DFT-PBE run on YSc₂Sb₃ (Immm, #71) finished: volume of the unit cell = 324.2 Å³, number of formula units Z = 2
DFT-HSE06 run on Cu₂Ag₂Al₃ (P1, #1) finished: volume of the unit cell (7 atoms) = 104.8 Å³
r2SCAN+D3(BJ) run on As₄SeO₇ (P1̄, #2) finished: volume of the unit cell = 404.7 Å³, number of atoms in the cell = 24
PET-OMAD-S (machine-learned potential) run on CdAlPSe (R3m, #160) finished: volume of the unit cell (hexagonal axes) = 283.7 Å³, number of atoms in the cell = 12
PBEsol+D3(BJ) run on K₂AgCuTe₂ (P6̄m2, #187) (remark: doubtful: it relaxed to a cell whose proportions differ from the given one's by over 8%) finished: volume of the unit cell = 160.8 Å³, number of atoms in the cell = 6
DFT-HSE06 run on CaSr₄ (R3̄m, #166) finished: volume of the unit cell (hexagonal axes) = 822.8 Å³, number of formula units Z = 3
rev-vdW-DF2 run on ZrSn₂TeSSe₄ (Cm, #8) finished: volume of the unit cell (18 atoms) = 483.2 Å³
MACE-MPA-0 (machine-learned potential) run on AgZnPS₂O₂ (C2, #5) finished: volume of the unit cell (Z = 2) = 258.0 Å³
DFT-PBE run on MgW (Cmmm) finished: volume of the unit cell (Z = 2) = 68.71 Å³
DFT-r2SCAN run on cubic PbTiO₃ (Pm3̄m, #221) finished: volume of the unit cell (5 atoms) = 61.14 Å³
DFT-r2SCAN run on Cs3Ca2F7 (I4/mmm) finished: volume of the unit cell = 484.6 Å³, number of atoms in the cell = 24
HSE06+D3 run on Cu2CdSnTe4 (I-42m) finished: volume of the unit cell = 461.4 Å³, number of formula units Z = 2, volume per atom = 28.84 Å³
DFT (LDA) run on Ni₂AlSe₂ (I4/mmm, #139) (remark: doubtful: it relaxed to a cell whose proportions differ from the given one's by over 8%) finished: volume of the unit cell = 162.2 Å³, number of formula units Z = 2, volume per atom = 16.22 Å³
DFT-PBEsol run on Ca₂IrCuN₂ (Pmmm, #47) finished: volume of the unit cell = 93.52 Å³, number of atoms in the cell = 6, volume per atom = 15.59 Å³
DFT-r2SCAN run on chalcopyrite BeSnP₂ finished: volume of the unit cell (16 atoms) = 318.4 Å³, volume per atom = 19.90 Å³
DFT-PBEsol run on BaLuFe₂O₅ (P4/mmm, #123) finished: volume of the unit cell = 106.1 Å³, number of formula units Z = 1, volume per atom = 11.79 Å³